{"formula": "Ca₂AuCu₃Ge₄", "sg": "#115", "case": "neutral Cu-on-Ge antisite (CuGe) (site 3 of 3), 30-atom supercell, referenced to the pure elements", "xc": "r²SCAN+SOC", "remark": "doubtful: it includes the strain energy of another functional's geometry", "energy of formation [eV]": 1.22}
{"formula": "Ga₂Ge₃N₄", "sg": "#4", "xc": "DFT-r2SCAN", "calculated E_g^dir [eV]": 2.19}
{"formula": "SnGe4S2Te3", "sg": "Cm", "case": "neutral Ge vacancy (site 1 of 4), 30-atom cell, from the pure elements", "xc": "revTPSS", "remark": "doubtful: it includes the strain energy of another functional's geometry", "energy of formation [eV]": 0.32}
{"formula": "U₃N₅", "sg": "#14", "xc": "DFT-r2SCAN", "formation energy [eV/atom]": -1.66}
{"formula": "La on BP(110)", "xc": "r²SCAN with HSE06 band edges", "remark": "this method failed a lab check: a barrier's change between two contacts on one III–V crystal; this method failed a lab check: a barrier's change between two nitrides or other such compounds on Si or Ge", "Schottky barrier Φ_n [eV]": 1.24, "Schottky barrier Φ_p [eV]": 0.705}
{"formula": "Mo₂As₃", "sg": "#12", "case": "(100) facet, As termination above As and As", "xc": "DFT-r2SCAN", "E_surf [J/m²]": 0.74}
{"formula": "KCu₄Sb₂", "sg": "#166", "xc": "DFT-r2SCAN", "density of states at the Fermi level with spin-orbit coupling [per eV per atom]": 0.24}
{"formula": "Ti2Si2O7", "sg": "C2/m", "xc": "r²SCAN+U", "magnetic moment per atom [Bohr magnetons per atom]": 0.00}
{"formula": "Sc₂TiO₅", "sg": "#36", "xc": "DFT-HSE06", "lowest ω_opt(Γ) (< 0 if imaginary) [cm⁻¹]": 71.10}
{"formula": "Y₃Rh₉Sn₃Si₂", "sg": "#189", "case": "mobile electrons", "xc": "HSE06 + spin-orbit coupling", "Seebeck coefficient (1e+18 cm⁻³ doping, 600 K) [uV/K]": -10, "Seebeck coefficient (1e+19 cm⁻³ doping, 600 K) [uV/K]": -10, "Seebeck coefficient (1e+20 cm⁻³ doping, 600 K) [uV/K]": -11, "Seebeck coefficient (1e+21 cm⁻³ doping, 600 K) [uV/K]": -18}
{"formula": "LaFBr₂", "sg": "#194", "case": "under uniaxial strain of +0.75% in the [112̄0] direction", "xc": "r²SCAN+D3(BJ)", "lowest ω_opt(Γ) (< 0 if imaginary) [cm⁻¹]": 17.22}
{"formula": "δ′-niobium nitride", "sg": "#194", "xc": "PBEsol+DMFT", "largest local d moment surviving at long times in the paramagnet [μB]": 0.000, "max. instantaneous d moment [μB]": 1.565}